First-principles data

TM predicts that barium lithium telluride (BaLi2Te2) (I4/mmm, no. 139) has a unit cell volume (Z = 2) of 276.8 Å³.
DFT-PBE gives CO2 (C2/c, no. 15) a unit-cell volume of 191.4 Å³ and a number of formula units Z of 8.
HISS gives CuSbTe (Pnma, no. 62) a conventional cell volume of 342.1 Å³ and a number of formula units Z of 4.
r²SCAN+U predicts that barium strontium copper oxide (BaSrCu12O8) (P3_121, no. 152) has a unit cell volume (66 atoms) of 1015 Å³ and a volume per atom of 15.38 Å³.